DFT results

| Formula | Symmetry | experiment | Functional | Remark | Result |
|---|---|---|---|---|---|
| CaMnAlIn2 | P4/mmm, No. 123 | - | DFT-PBEsol | not the ground state; doubtful | density 5.179 g/cm³; mean nearest-neighbour distance 2.590 Å; lattice parameter along the a axis 4.935 Å; lattice constant c 4.630 Å; average nearest-neighbor distance at the 12-coordinate Ca site 3.419 Å |
| Ag3Sn2Ge3P6 | I-43m, No. 217 | - | r2SCAN+rVV10 | - | density 5.55 g/cm³; E_compound − E_competing phases -19 meV/atom; cohesive energy 3.64 eV per atom |
| MgZn3Se4 | I-42m | - | DFT-r2SCAN | - | density 4.72 g/cm³; E_compound − E_competing phases 11 meV/atom; cohesive energy 3.02 eV per atom |
| InAl3Bi4 | P-43m | - | r2SCAN+rVV10 | - | density 6.44 g/cm³; cohesive energy 2.99 eV per atom; density of states at the Fermi level 0.00 per eV per atom |
| Zr10N12Te3 | P-3m1, No. 164 | - | DFT-r2SCAN | - | density 6.37 g/cm³; E_compound − E_competing phases 87 meV/atom; cohesive energy 6.43 eV per atom; density of states at the Fermi level 0.11 per eV per atom |
| amorphous Sb45Ge18S31Se6 | - | - | r2SCAN+rVV10 | a learned potential made the glass | density 4.786 g/cm³; tensile modulus 26.731 GPa; mean coordination number (MCN) 2.833; average bond length 2.589 Å; ΔEf -0.070 eV per atom |
| SiLaOxNy glass (Si:La = 67:33, O:N = 45:55) | - | - | r2SCAN+rVV10 | a learned potential made the glass | density 4.34 g/cm³ |
| SrLaBiS | R3m, No. 160 | - | DFT-HSE06 | - | density 5.989 g/cm³; mean nearest-neighbour distance 3.131 Å; lattice parameter along the a axis 4.517 Å; lattice constant c 22.01 Å; average nearest-neighbor distance at the 6-coordinate Bi site 3.260 Å |
| SrYCuSe3 | Cmcm, No. 63 | - | DFT-HSE06 | - | density 5.373 g/cm³; mean nearest-neighbour distance 2.643 Å; lattice parameter along the a axis 4.094 Å; b 13.57 Å; lattice constant c 10.62 Å; average nearest-neighbor distance at the 6-coordinate Sr site 3.167 Å |
| Sc3NiCu2Al3 | P-62m, No. 189 | - | DFT-r2SCAN | - | density 4.560 g/cm³; mean nearest-neighbour distance 2.594 Å; lattice parameter along the a axis 6.985 Å; lattice constant c 3.461 Å; average nearest-neighbor distance at the 9-coordinate Ni site 2.580 Å |
| Hf0.82Si0.18O2 glass | - | - | r2SCAN+rVV10 | a learned potential made the glass | density 8.19 g/cm³ |
| α-cristobalite germanium(IV) oxide | P4_12_12, No. 92 | a = 4.99, c = 7.06 Å (α-cristobalite type); GeO2 (phase not stated): density = 4.228 g/cm³ (given as specific gravity) | DFT-HSE06 | - | density 3.709 g/cm³; mean nearest-neighbour distance 1.738 Å; lattice parameter along the a axis 5.092 Å; lattice constant c 7.228 Å; average nearest-neighbor distance at the 4-coordinate Ge site 1.740 Å |
| Si0.65Al0.21B0.14O1.825 glass | - | - | r2SCAN+rVV10 | a learned potential made the glass; the cells have voids | density 2.28 g/cm³ |
| Ni2PdSe2 | I4/mmm | - | DFT-r2SCAN | - | density 8.10 g/cm³ |
| rock-salt ZnO | Fm-3m | density = 6.91 g/cm³ (rock salt); ZnO (P63mc): cohesive energy = 174 kcal/mol | DFT-r2SCAN | - | density 6.96 g/cm³; E_compound − E_competing phases 103 meV/atom; cohesive energy 3.69 eV per atom |
| La2Rh4PdBi3 | P-4m2, No. 115 | - | DFT-r2SCAN | - | density 10.67 g/cm³; mean nearest-neighbour distance 2.786 Å; lattice parameter along the a axis 4.198 Å; lattice constant c 12.56 Å; average nearest-neighbor distance at the 4-coordinate Pd site 2.893 Å |